Computed values

Task: estimate the r²SCAN result for Zr6PdSn2 (#189).
Answer: interband contribution to ε_2 at 3 eV 12 and interband contribution to ε_2 at 5 eV 8.8